r2SCAN meta-GGA gives the Cr3B2 (100) surface [P4/mbm, tetragonal] (terminated by Cr over B) a work function φ of 4.2 eV.
the study of adsorption in HSE06+D4 (starting from r2SCAN+rVV10's structures) predicts that the ordered Cd0.8Zn0.2Te (11-20) surface [R3m, rhombohedral] has an adsorption energy ΔE_O calculated with HSE06+D4 of 1.91 eV, an adsorption energy ΔE_S calculated with HSE06+D4 of 0.49 eV and a ΔE_O* − ΔE_S* at the HSE06-D4 level of 1.42 eV.